Cd3In2Se6 (R3) / r2SCAN+rVV10 / unit cell volume (hexagonal axes) 950.4 Å³ / number of formula units Z 3 / volume per atom 28.80 Å³
chalcopyrite ZnSiP2 / HSE06+D3 / unit cell volume 294.6 Å³ / number of formula units Z 4 / volume per atom 18.41 Å³
NaNb3O8 (Ibam) / r²SCAN / unit cell volume (Z = 4) 535.2 Å³
C6H10N22O4 (P-1) / rVV10 / unit cell volume 419.4 Å³ / number of formula units Z 1 / volume per atom 9.986 Å³
Ba2SrGaO (P4/mmm) / LAK / unit cell volume (5 atoms) 158.5 Å³
HfGa (Cmcm) / r²SCAN / unit cell volume (Z = 4) 147.2 Å³
Sc3N2 (R-3m) / SevenNet-0 (machine-learned potential) / unit cell volume (hexagonal axes) 224.5 Å³ / number of formula units Z 3
Ba4Cl3FAt4 (I-42m) / r2SCAN+D3(BJ) / unit cell volume 848.2 Å³ / number of formula units Z 2
BaCa2LaPt (P4/mmm) / r²SCAN / unit cell volume (Z = 1) 194.8 Å³
Tl3PS4 (Pnma) / GGA-PBEsol / unit cell volume (32 atoms) 831.7 Å³
HfPtS2Te2 (Cm) / GGA-PBE / unit cell volume 616.5 Å³ / number of atoms in the cell 24 / volume per atom 25.69 Å³
ordered Hg0.2Zn0.8S0.2Se0.8 (F222) / PET-MAD-S 1.6 (machine-learned potential) / unit cell volume (40 atoms) 932.8 Å³